| Formula | Space group | Case | Theory | Result |
|---|---|---|---|---|
| Zr2CSb | P63/mmc | - | HISS | minimum optical phonon frequency ω_min at the Γ point (imaginary modes negative) 84.83 cm-1 |
| SrNi2Sb2 | P-3m1 | - | GGA-PBEsol | K0 82 GPa |
| Y5Ru2O12 | C2/m | (11-2) surface, ending in O over RuO4, from the bulk band edges | r²SCAN | surface IP 5.7 eV |
| Ca4P2Te | I-42d | - | HSE | ε∞ 7.34; refraction index 2.71; birefringence 0.016; R (below Eg) 0.212; αel 28.9 Å³ per formula unit |
| Co2NiCu | I-4m2 | neutral Co vacancy (site 2 of 2), 32-atom cell | r²SCAN | density of states within about 0.4 eV of the Fermi energy 0.806 states/eV per atom; degree of spin polarisation around EF -66.69 %; total magnetization of the cell 33.79 μB; maximum spin magnetic moment on a single atom 2.092 μB |
| Mg2InNbO6 | R3 | - | r²SCAN | electron effective mass for density of states calculations 3.0 m₀; conduction-band effective DOS at 300 K 1.3e+20 cm^-3; energy separation to the next conduction band 0.57 eV; mh* 2.5 m₀; valence band DOS mass 4.9 m₀; effective density of states at the valence band edge at 300 K 2.7e+20 cm^-3 |
| trigonal CaZn2As2(10-11) with a tetragonal strontium orthotitanate (110) overlayer | - | - | r²SCAN+rVV10 with HSE06 band edges | valence band offset of the film with respect to the substrate -3.46 eV; conduction band offset of the film with respect to the substrate -1.14 eV |
| RbBaBiF6 | P3 | - | PET-MAD corrected by r²SCAN+U, by classical dynamics | activation energy of fluorine self-diffusion in the defect-free crystal from molecular dynamics with a DFT-corrected interatomic potential 2.31 eV; base-10 logarithm of the fluorine tracer diffusion coefficient (or its upper limit) in the pristine crystal at 800 K from molecular dynamics using a DFT-corrected interatomic potential -8.34 cm²/s; log F-ion conductivity (or upper bound) of the defect-free crystal at 800 K -3.26 log₁₀ of S/cm |